Calculated properties

TiP3O9 (titanium(III) metaphosphate) (Cc) by r2SCAN+U → valence band edge splitting ΔEv between spin channels 2.88 eV, opposite-spin CBM relative to the overall CBM 0.66 eV
rock-salt LaP (Fm-3m), C on P's site by r2SCAN+rVV10 with HSE06 band edges (remark: further charges may be stable) → number of unpaired electrons in the 0 charge state 1
OsTeSe (P2_13) by r2SCAN+rVV10 → net magnetic moment μ 0.00 μ_B/atom
SrMn2O4 (Pmmn) by r2SCAN+U → E_f -2.40 eV per atom
CaLa2Se3 (P-3m1), (10-10)-oriented surface, Se (out of LaSe) termination above La (out of LaSe) and CaSe by r2SCAN+rVV10 → specific surface energy 1.14 J/m2
InP4N7 (Pmn2_1), T = 300 K by r2SCAN → median mean free path of heat-carrying phonons 10 nm, median speed of heat-carrying phonons 2.6 km/s, median relaxation time of heat-carrying phonons 4.0 ps
Mn2Si (P6_3/mmc) by r2SCAN → average volume of manganese atoms by Bader partitioning 11.3 Å^3, average volume of silicon atoms by Bader partitioning 15.2 Å^3
PdNiGe2 (P4mm) by r2SCAN → density ρ 8.935 g cm⁻³, nearest-neighbor distance averaged over all atoms 2.433 angstrom, lattice constant a 3.403 angstrom, cell parameter along the c axis 4.981 angstrom, average nearest-neighbor distance at the 10-coordinate Ge site 2.684 angstrom
CdZnGe2P4 (I-4), substitutional Tm on the Cd site (TmCd) by HSE06 (remark: 4f levels left out) → donor level (0/+1) above Ev 1.80 eV, donor level (0/+1) below Ec 0.04 eV
ZnIn2SnP4 (I-42m) by PBEsol, with HSE06's band energies → hole mobility weighted by the density-of-states effective mass to the power 3/2 130 cm²/(V s), in-plane hole mobility (ab plane of a tetragonal, trigonal or hexagonal crystal) 260 cm²/(V s)
Ba2SrPbPt2O6 (Cm), (010) biaxial strain, ε = +1.6% by r2SCAN → frequency of the lowest Γ-point optical mode (negative values denote imaginary frequencies) 29.27 cm⁻¹
Ga3AsTeSe2 (Cm) by r2SCAN with spin–orbit coupling (remark: The undoped crystal's own electrons and holes change the coefficient by 10 μV/K or more up to 10¹⁸ per cm³ at 600 K and up to 10¹⁹ at 900 K, and the second set's often at heavier doping and lower temperature too. Those values, of which some even have their sign reversed, hang on the gap, and on giving electrons and holes the same relaxation time. r2SCAN usually makes a gap too narrow. HSE06 gives these bands a gap of 0.85 eV) → Seebeck coefficient S of the undoped material in its most conductive direction at 600 K -74 μV K⁻¹, Seebeck coefficient S of the undoped material in its most conductive direction at 900 K -66 μV K⁻¹, zero-doping Seebeck coefficient at 300 K in the second most conductive principal direction -554 μV K⁻¹, zero-doping Seebeck coefficient at 600 K in the second most conductive principal direction -316 μV K⁻¹, zero-doping Seebeck coefficient at 900 K in the second most conductive principal direction -243 μV K⁻¹
wurtzite-kesterite copper zinc silicon sulfide by r2SCAN → max. phonon frequency 531 cm⁻¹, highest zone-centre LO frequency 530 cm⁻¹, average phonon frequency ⟨ω⟩ 239 cm⁻¹, Debye temperature from the mean lattice vibrational frequency 458 K, largest gap in the phonon spectrum 96 cm⁻¹, zero-point energy 44.4 meV/atom
C2H5AgN2O5 (glycine silver nitrate) (P2_1) by HSE06 → calculated minimum direct band gap 4.53 eV, calculated band gap with SOC 4.11 eV
Sr3Zn2In3 (Cmcm) by r2SCAN → partial DOS of Sr 4d states at EF per eV and Sr atom 0.63, partial DOS of Zn 3d states at EF per eV and Zn atom 0.011, partial DOS of In 5s states at EF per eV and In atom 0.034, partial DOS of In 5p states at EF per eV and In atom 0.96
ZnMnSnO4 (Imma) by r2SCAN+U → electric field gradient Vzz at Zn 2.24 ×10²¹ V/m², EFG asymmetry parameter η at the Zn site 0.55, magnitude of e²qQ/h at the Zn site 6.60 MHz, frequency of the uppermost Zn NQR line 1.88 MHz, electric field gradient Vzz at Mn 3.29 ×10²¹ V/m², EFG asymmetry parameter η at the Mn site 0.33
ZrCo6Pb4Si2 (P-6m2) by PBEsol → E_f 0.09 eV per atom
TiNb4 (Fmmm) by r2SCAN → density ρ 7.79 g cm⁻³
Sr6ZrO8 (Fm-3m), +3% uniaxial strain along [111] by PBEsol → frequency of the lowest Γ-point optical mode (negative values denote imaginary frequencies) 60.22 cm⁻¹, mean electronic dielectric constant ε∞ 3.683, zero-frequency electronic refractive index (directional average) 1.919, linear birefringence (e-ray index minus o-ray index) 0.015
Ti2RhSi2 (P4/mbm) by r2SCAN → C11 356 GPa, C12 129 GPa, C13 104 GPa, C33 272 GPa, C44 131 GPa, C66 136 GPa
InTa3O9 (P2_1/m), hole-type charge carriers by r2SCAN with spin–orbit coupling → Seebeck coefficient (1e+18 cm⁻³ doping, 900 K) 846 μV K⁻¹, Seebeck coefficient (1e+19 cm⁻³ doping, 900 K) 648 μV K⁻¹, Seebeck coefficient (1e+20 cm⁻³ doping, 900 K) 449 μV K⁻¹, Seebeck coefficient (1e+21 cm⁻³ doping, 900 K) 252 μV K⁻¹
chalcopyrite InGaP2 (I-42d), (110) surface, ending in P over InGa, from the bulk band edges by r2SCAN → CBM depth below vacuum 3.84 eV
GeAsSe (C2/m) by r2SCAN with spin–orbit coupling (remark: The undoped crystal's own electrons and holes change the coefficient by 10 μV/K or more up to 10¹⁸ per cm³ at 600 K and up to 10¹⁹ at 900 K, and the second set's often at heavier doping and lower temperature too. Those values, of which some even have their sign reversed, hang on the gap, and on giving electrons and holes the same relaxation time. r2SCAN usually makes a gap too narrow. HSE06 gives these bands a gap of 1.06 eV) → Seebeck coefficient S of the undoped material in its most conductive direction at 600 K 113 μV K⁻¹, Seebeck coefficient S of the undoped material in its most conductive direction at 900 K 37 μV K⁻¹, zero-doping Seebeck coefficient at 600 K in the second most conductive principal direction -574 μV K⁻¹, zero-doping Seebeck coefficient at 900 K in the second most conductive principal direction -429 μV K⁻¹, S (undoped, third-best conducting axis, 600 K) -186 μV K⁻¹, S (undoped, third-best conducting axis, 900 K) -122 μV K⁻¹
GaAlSb2 (Pca2_1) by r2SCAN → V/N 26.8 Å3/atom
Na5V3Cl12 (P-62m) by r2SCAN+U → DOS at EF 0.32 per eV per atom
Na2Sn(OH)6 (R-3) by r2SCAN+rVV10 → mh* (ab plane) 7.2 m_0, effective hole mass along the crystallographic c axis 11 m_0
MoP(10-10)/cubic La2O3(110) junction by r2SCAN+rVV10 → minimum distance across the interface d_min 1.61 angstrom, interface dipole 3.07 eV
Cs2PdH2 (Pnnm), neutral H vacancy (VH), 30-atom supercell by LDA (remark: doubtful: the result may have an error that comes from the set-up or the analysis) → maximum site-projected spin moment 0.168 Bohr magnetons
Ni20AlB14 (Fm-3m), (100)-oriented surface, B termination above 4 B by r2SCAN → mean tensile surface stress (τ11 + τ22)/2 4.2 N/m
Sb2Se3 (antimony selenide) (C2/m), interstitial Se (Se_i), under the most favorable growth conditions for the defect by r2SCAN+rVV10 with HSE06 band edges → E_f(q = +2, EF = E_VBM) 1.26 eV, E_f(q = 0, EF = E_VBM) 1.11 eV, E_f(q = -2, EF = E_VBM) 3.44 eV
MgZrZn (P4/nmm) by HISS+SOC → average DOS within approximately ±0.2 eV of the Fermi level 0.512 states/eV per atom
PtPdNiGa (Pmmm) by HSE06 → net magnetic moment μ 0.24 μ_B/atom